[r2SCAN+rVV10 with HSE06 band edges] monolayer MoSSe (S side down) on TaC(100) (remark: this method failed a lab check: a barrier's change between two contacts, against spectra): electron injection barrier = 0.170 eV, hole injection barrier = 1.78 eV
[r2SCAN+rVV10 with HSE06 band edges] film of Ag(111) on ZnTiO3(0001): electron injection barrier = 2.33 eV
[r2SCAN with hybrid band edges] GaN covered by a-Ga2O3 (remark: a learned potential made the glass; this method failed a lab check: barrier for electrons): conduction-edge offset (Ga2O3 minus GaN) = 0.447 eV; vs measured: the interface of GaN with Ga2O3: conduction band offset 0.1 eV (Ga2O3's edge is the higher, polycrystalline Ga2O3, by oxidation, XPS Kraut method)
[r²SCAN] interfacial Bi occupying the Si site in the C54-TiSi2(111)/Si(001) contact, sheet concentration of 1.12×10¹⁴ atoms/cm² (remark: an idealized interface; this method failed its lab check): Schottky barrier height for electrons = 0.33 eV, hole Schottky barrier height = 0.45 eV
[r2SCAN with HSE06 band edges] Ti on α-Ga2O3(0001) (remark: this method failed its lab check): electron injection barrier = -0.55 eV, hole injection barrier = 5.18 eV
[r2SCAN+rVV10 with HSE06 band edges] film of Cr(110) on ZnWO4(010): electron injection barrier = 0.67 eV
[r2SCAN+rVV10 with HSE06 band edges] film of Au(111) on La2SiO5(100): electron injection barrier = 3.74 eV
[r2SCAN with HSE06 band edges] ZrGe on diamond(001) (remark: this method failed its lab check): electron injection barrier = 3.77 eV, hole injection barrier = 1.52 eV
[r2SCAN with HSE06 band edges] Lu on Si(001): electron injection barrier = 0.134 eV, hole injection barrier = 0.985 eV
[r2SCAN with HSE06 band edges] Ca3Au on GaSb(001) (remark: this method failed its lab check): electron injection barrier = 0.01 eV, hole injection barrier = 0.53 eV
[r2SCAN with HSE06 band edges] ZrMo2 on O-terminated diamond(110) (remark: this method failed its lab check): electron injection barrier = 3.35 eV, hole injection barrier = 1.94 eV
[r2SCAN+rVV10 with HSE06 band edges] InTe(110) (Fm-3m) deposited on ZnF2(110) (P42/mnm), lattice match 2 (remark: this method failed a lab check: a barrier's change between two metals on one substrate): electron injection barrier = 1.24 eV, hole injection barrier = 4.92 eV
[r²SCAN] TiSi(010)/Si(110) contact with Se dopant atoms on interfacial Si sites, sheet concentration of 1.59×10¹⁴ atoms/cm² (remark: an idealized interface; this method failed its lab check): Schottky barrier height for electrons = 0.21 eV, hole Schottky barrier height = 0.57 eV
[r2SCAN+rVV10 with HSE06 band edges] Im-3m Fe(110) on P-3m1 Ge2Sb2Te5(0001) (remark: this method failed a lab check: a barrier's change between two metals on one substrate): electron injection barrier = -0.09 eV, hole injection barrier = 0.42 eV
[r2SCAN with HSE06 band edges] ScAs on AlGaAs2(110) (remark: this method failed a lab check: a barrier's change between two contacts on one III–V crystal; this method failed a lab check: a barrier's change between two nitrides or other such compounds on Si or Ge): electron injection barrier = 1.14 eV, hole injection barrier = 0.60 eV
[r2SCAN+rVV10 with HSE06 band edges] Re(10-10) contact to 1L WS2 (remark: this method failed a lab check: a barrier's change between two contacts, against spectra): electron injection barrier = 0.73 eV, hole injection barrier = 1.337 eV
[r2SCAN with HSE06 band edges] YIn3 on SiGe(110) (remark: this method failed its lab check): electron injection barrier = 0.64 eV, hole injection barrier = 0.39 eV
[r2SCAN+rVV10 with HSE06 band edges] film of Ru(0001) on Sb2O3(100): electron injection barrier = 1.33 eV
[r2SCAN with HSE06 band edges] WC on Ga2AsP(110) (remark: this method failed a lab check: a barrier's change between two contacts on one III–V crystal; this method failed a lab check: a barrier's change between two nitrides or other such compounds on Si or Ge): electron injection barrier = 1.04 eV, hole injection barrier = 0.77 eV
[r2SCAN+rVV10 with HSE06 band edges] TiS2 contact to 1L MoSi2N4 (remark: this method failed a lab check: a barrier's change between two contacts, against spectra): electron injection barrier = 1.938 eV, hole injection barrier = 0.439 eV
[r2SCAN with HSE06 band edges] La2Ni3 on 3C-SiC(110) (remark: this method failed its lab check): electron injection barrier = 0.57 eV, hole injection barrier = 1.65 eV
[r2SCAN+rVV10 with HSE06 band edges] film of Ni(001) on Ta3N5(110): electron injection barrier = 0.53 eV
[r2SCAN+rVV10 with HSE06 band edges] LiGa(110) (Fd-3m) deposited on LaYO3(001) (Pnma) (remark: this method failed a lab check: a barrier's change between two metals on one substrate): electron injection barrier = 2.90 eV, hole injection barrier = 3.45 eV
[r2SCAN+rVV10 with HSE06 band edges] Ta(110) contact to 1L GaS (remark: the sheet didn't stay whole; this method failed a lab check: a barrier's change between two contacts, against spectra): electron injection barrier = 1.64 eV, hole injection barrier = 1.63 eV
[r2SCAN with HSE06 band edges] IrSi on AlAs(001) (remark: this method failed a lab check: a barrier's change between two contacts on one III–V crystal; this method failed a lab check: a barrier's change between two nitrides or other such compounds on Si or Ge): electron injection barrier = 1.01 eV, hole injection barrier = 0.98 eV
[r2SCAN with HSE06 band edges] Re2P on diamond(001) (remark: this method failed its lab check): electron injection barrier = 4.37 eV, hole injection barrier = 0.93 eV
[r2SCAN+rVV10 with HSE06 band edges] film of Os(0001) on rutile-type TiO2(101): electron injection barrier = 0.860 eV
[r2SCAN+rVV10 with HSE06 band edges] Au(110) (Fm-3m) deposited on BAs(110) (F-43m) (remark: this method failed a lab check: a barrier's change between two metals on one substrate): electron injection barrier = 1.37 eV, hole injection barrier = 0.380 eV
[r2SCAN+rVV10 with HSE06 band edges] P63/mmc Be(0001) on Cmcm InVO4(011) (remark: this method failed a lab check: a barrier's change between two metals on one substrate): electron injection barrier = 0.637 eV, hole injection barrier = 4.01 eV
[r2SCAN+rVV10 with HSE06 band edges] NiB(111) (Cmcm) deposited on CdAs2O6(10-11) (P-31m) (remark: this method failed a lab check: a barrier's change between two metals on one substrate): electron injection barrier = 0.66 eV, hole injection barrier = 3.56 eV
[r²SCAN] Pt/GaN junction, Pt(311) on GaN(10-10), with Si_Ga at the interface, sheet concentration of 2.02×10¹⁴ atoms/cm² (remark: a lone dopant may differ; an idealized interface; this method failed its lab check on Si and Ge): Schottky barrier height for electrons = 0.82 eV, hole Schottky barrier height = 1.54 eV
[r2SCAN with HSE06 band edges] ScPt3 on BP(001) (remark: this method failed its lab check): electron injection barrier = 1.04 eV, hole injection barrier = 0.90 eV